With r2SCAN, we obtain for Be1 S4 Zn3 (P-43m) a cell volume of 145.5 Å³ and a number of formula units Z of 1. With HISS, we obtain for As1 In1 (I4/m) a cell volume of 371.1 Å³ and a number of formula units Z of 8. Calculations on fluorite-type AuGa2 with PET-OMAD-S (machine-learned potential) yield a cell volume (Z = 4) of 224.8 Å³. Calculations on Na2Cd3SnO6 (P3112) with r2SCAN yield a cell volume of 448.6 Å³, a number of formula units Z of 3 and a volume per atom of 12.46 Å³. With r2SCAN, we obtain for Au1 Bi1 O8 W2 (P-1) a cell volume of 167.1 Å³ and a number of formula units Z of 1. With r2SCAN+rVV10, we obtain for C10H16MoN6 (P-1) a cell volume of 556.4 Å³, a number of formula units Z of 2 and a volume per atom of 8.430 Å³. With PBE, we obtain for Hf3 Ni2 O13 Ta2 (C2/m) a cell volume of 532.0 Å³, a number of formula units Z of 2 and a volume per atom of 13.30 Å³. Calculations on La3Tl (Pm-3m) with r2SCAN+D3(BJ) yield a cell volume (Z = 1) of 127.0 Å³. Calculations on YPtSb (F-43m) with r2SCAN+rVV10 yield a cell volume (12 atoms) of 282.2 Å³. With HSE06, we obtain for K1 P1 S1 Se1 (Cc) a cell volume of 485.9 Å³ and a number of atoms in the cell of 16. With r2SCAN+D3(BJ), we obtain for Cl4 Ir4 O1 S3 (P3m1) a cell volume of 223.1 Å³, a number of formula units Z of 1 and a volume per atom of 18.59 Å³. Calculations on GeF4 (C2/c) with PET-MAD-S 1.6+D3(BJ) (machine-learned potential) yield a cell volume of 275.0 Å³ and a number of formula units Z of 4.